Calculated properties

Within DFT (PBEsol), tetragonal WGeSi (space group P4/mmm, #123) is found to have a cell volume V of 84.75 Å³ and a number of atoms in the cell of 6. Within SevenNet-l3i5 (machine-learned potential), HfV2N (space group Cmmm) is found to have a cell volume V of 106.5 Å³ and a number of atoms in the cell of 8. tetragonal RuRhPt4Al6 (space group I4/mmm, #139) was studied in HISS, where its cell volume V equals 333.0 Å³, its number of atoms in the cell equals 24 and its volume per atom equals 13.88 Å³. Li2Pt2In (space group R-3m) was studied in r²SCAN+rVV10, where its cell volume V (hexagonal axes) equals 229.8 Å³, its number of formula units Z equals 3 and its volume per atom equals 15.32 Å³.